Calculated properties

DFT-r2SCAN gives LiGa2S2Br [P3m1] a unit-cell volume of 134.4 Å³ and a number of atoms in the cell of 6. r2SCAN+SOC predicts that Mo2Ag2Cu [I4mm] has a unit cell volume of 152.3 Å³ and a number of formula units Z of 2. DFT-PBEsol gives BaPd2Sb2 [P4/mmm] a cell volume V (Z = 1) of 123.3 Å³. MACE-MPA-0 (machine-learned potential) gives Sc6N3S2O [C2/m] a cell volume of 316.8 Å³, a number of formula units Z of 2 and a volume per atom of 13.20 Å³. DFT (LDA) predicts that V4ZnGeC2 [P-6m2] has a unit-cell volume of 90.40 Å³, a number of atoms in the cell of 8 and a volume per atom of 11.30 Å³. DFT (LDA) predicts that Mg2Cu6B [Fm-3m] has a cell volume V of 430.2 Å³ and a number of formula units Z of 4. DFT-r2SCAN gives VFe2Co3H3 [P31m] a volume of the unit cell (Z = 1) of 73.71 Å³. DFT-r2SCAN predicts that V5Ge3 [P63/mcm] (remark: doubtful) has a volume of the conventional unit cell (16 atoms) of 225.8 Å³. revTPSS gives K3Ta2AsSe11 [Cc] a unit cell volume of 1952 Å³ and a number of formula units Z of 4. PBE0 gives MgZn7Hf8F48 [R-3] a volume of the unit cell (hexagonal axes) of 3128 Å³ and a number of formula units Z of 3. r2SCAN+U gives LaCuNb2O7Br [P4/mmm] a unit cell volume (Z = 1) of 177.8 Å³. DFT-HSE06 predicts that TeO2 [P3121] has a unit cell volume (9 atoms) of 145.3 Å³. PET-OMat-S (machine-learned potential) predicts that CdInAlSe4 [I-4] has a unit-cell volume (14 atoms) of 405.2 Å³. DFT-r2SCAN gives ZrNb2W3 [P4/mmm] a cell volume (6 atoms) of 104.8 Å³ and a volume per atom of 17.47 Å³. DFT-r2SCAN gives PtGeSe [Pca21] a unit-cell volume (12 atoms) of 222.9 Å³ and a volume per atom of 18.57 Å³. DFT-r2SCAN gives ordered Sc0.5In0.25Ga0.25N [Imm2] a unit cell volume of 448.1 Å³, a number of atoms in the cell of 32 and a volume per atom of 14.00 Å³. DFT-HSE06 gives Sn2PbSi5 [P-42m] a volume of the conventional unit cell of 205.1 Å³ and a number of atoms in the cell of 8. AM05 predicts that InMnGaF6 [P312] has a unit cell volume of 151.9 Å³, a number of formula units Z of 1 and a volume per atom of 16.87 Å³. MACE-MPA-0 (machine-learned potential) gives NbMo2 [P-3m1] a unit cell volume of 49.38 Å³ and a number of formula units Z of 1. rVV10 predicts that NiOF3 [C2/m] has a unit-cell volume (Z = 4) of 243.6 Å³ and a volume per atom of 12.18 Å³. PET-OMAD-S (machine-learned potential) gives Ba2YTi3O8 [P4/mmm] a volume of the unit cell of 175.8 Å³ and a number of atoms in the cell of 14. MACE-MPA-0 (machine-learned potential) predicts that VWO5 [Pmn21] has a cell volume (Z = 2) of 189.3 Å³ and a volume per atom of 13.52 Å³. PET-MAD-S 1.6 (machine-learned potential) gives Sc5AlN6 [P31m] a unit cell volume of 153.5 Å³ and a number of formula units Z of 1. DFT-PBEsol gives TaCo2 [Cmcm] a unit-cell volume of 292.8 Å³, a number of formula units Z of 8 and a volume per atom of 12.20 Å³. SevenNet-0 (machine-learned potential) gives HgGeO3 [C2/m] (remark: doubtful: it relaxed to a cell whose proportions differ from the given one's by over 8%) a unit cell volume (Z = 4) of 259.3 Å³ and a volume per atom of 12.97 Å³. DFT-r2SCAN gives Rh6CuAl5 [Cmmm] a cell volume V of 314.1 Å³, a number of atoms in the cell of 24 and a volume per atom of 13.09 Å³. HSE06+D3 gives C4H2N2S2 [P-1] a cell volume V (10 atoms) of 134.4 Å³ and a volume per atom of 13.44 Å³. DFT-r2SCAN predicts that SrNiAl4 [Cmcm] has a cell volume V of 445.9 Å³ and a number of atoms in the cell of 24. rev-vdW-DF2 predicts that SnBiSe3 [R-3] has a unit cell volume (hexagonal axes, Z = 6) of 881.6 Å³ and a volume per atom of 29.39 Å³. PET-OMAD-S (machine-learned potential) predicts that V2TaMoC4 [C2/m] has a volume of the unit cell (16 atoms) of 155.0 Å³. DFT (LDA) gives Rb2MnF4 [I4/mmm] a unit cell volume of 229.8 Å³ and a number of atoms in the cell of 14. r2SCAN+rVV10 gives GeIr2O7 [P21/c] a conventional cell volume of 420.4 Å³ and a number of formula units Z of 4.